Simulation summary

CuWO4 in C2/c, No. 15 by r²SCAN+U → density ρ 4.59 g/cm3, decomposition energy ΔE_d (compound minus competing phases) 105 meV/atom; vs expt.: CuWO4 (P-1): density 7.5 g/cm³ (298 K)
LaVF7 in P-1, No. 2 by r²SCAN+U+rVV10 → density ρ 4.10 g/cm3, decomposition energy ΔE_d (compound minus competing phases) 8 meV/atom
HfGe2 in Cmcm by r²SCAN → density ρ 10.07 g/cm3, decomposition energy ΔE_d (compound minus competing phases) -20 meV/atom, atomization energy per atom 5.19 eV per atom, density of states at the Fermi energy 0.26 per eV per atom
V3AgZn2 in Cmme, No. 67, nonmagnetic calculation by r²SCAN → density ρ 7.67 g/cm3, atomization energy per atom 3.30 eV per atom